Crystal; Space group; Case; Method; Result
rucklidgeite (PbBi2Te4); -; -; r2SCAN+rVV10; frequency of the lowest Γ-point optical mode (negative values denote imaginary frequencies) 28.51 1/cm
CaLa2Zn3; P4/mmm; -; PET-MAD-S 1.6 (machine-learned potential); frequency of the lowest Γ-point optical mode (negative values denote imaginary frequencies) 51.55 1/cm
Ag4SiGeSe6; Cm; -; PET-OMat-S (machine-learned potential); frequency of the lowest Γ-point optical mode (negative values denote imaginary frequencies) 24.54 1/cm
Ga3Al3N4As2; P3m1; -; PET-OMat-S (machine-learned potential); frequency of the lowest Γ-point optical mode (negative values denote imaginary frequencies) 50.63 1/cm
In2GaAl2Sb5; R3m; pressure: 1 GPa; PBEsol; frequency of the lowest Γ-point optical mode (negative values denote imaginary frequencies) 26.41 1/cm
MgHgZn2Se4; I-42m; -; r2SCAN; "frequency of the lowest Γ-point optical mode (negative values denote imaginary frequencies) 42.27 1/cm; lattice thermal conductivity (κ_xx + κ_yy + κ_zz)/3 at 300 K 2.776 W/(m·K); phonon thermal conductivity κ_ph in the plane normal to c at 300 K 2.957 W/(m·K); c-axis lattice thermal conductivity at 300 K 2.414 W/(m·K); average lattice thermal conductivity of the isotopically pure crystal at 300 K 2.830 W/(m·K)"
Zn9Li; P4/mmm; -; MACE-MPA-0 (machine-learned potential); frequency of the lowest Γ-point optical mode (negative values denote imaginary frequencies) 21.25 1/cm
RbAgSb2S4; C2; -; MACE-MPA-0 (machine-learned potential); frequency of the lowest Γ-point optical mode (negative values denote imaginary frequencies) -44.10 1/cm
Fe2Zn3; P-3m1; -; r2SCAN; frequency of the lowest Γ-point optical mode (negative values denote imaginary frequencies) 45.90 1/cm
BaLaAl2O6; Fm-3m; -; SevenNet-l3i5 (machine-learned potential); frequency of the lowest Γ-point optical mode (negative values denote imaginary frequencies) 52.00 1/cm
ZrCuSiAs-type LaZnAsO; -; -; PBEsol; frequency of the lowest Γ-point optical mode (negative values denote imaginary frequencies) 64.75 1/cm
Sc4Bi2AsTe; Cmmm; -; r2SCAN; frequency of the lowest Γ-point optical mode (negative values denote imaginary frequencies) 66.52 1/cm